compound; symmetry; system; functional; calculated bandgap [eV]; expt.
K3CdH5 (potassium cadmium hydride); No. 140; -; HSE; 4.57; -
Sr2Si3O8; No. 14; -; r2SCAN0; 7.43; -
ordered WS1.5Se0.5; No. 160; biaxially strained by -3.6% in the (0001) plane; HSE06+D3(BJ); 1.49; -
LuNbO4 (lutetium niobium oxide); No. 13; -; HSEsol+SOC; 4.92; -
BiSr2SbO6; No. 148; -; DD-RSH-CAM; 4.29; -
BiMnIrO6 (bismuth manganese iridium oxide); No. 102; -; HSE; 0.00; -
ZrRhP; P21/m; -; HSE; 0.00; -
(1 0 0)-oriented ordered Mg0.2Hg0.8Se surface; No. 119; 8.7-Å-thick slab; N12-SX; 1.46; -
K4SnS4; P42/nmc; -; r2SCAN+rVV10; 2.83; -
PtSi; P63/mmc; -; DFT-LDA; 0.00; PtSi (B31, Pnma): band gap = 0 eV (a metal, no gap)
ordered SrZn1.5Cd2.5; No. 115; in the unit cell of Sr2Zn3Al5; BEEF-vdW; 0.00; -
Co3CuIn4 intermetallic; No. 156; -; rVV10; 0.00; -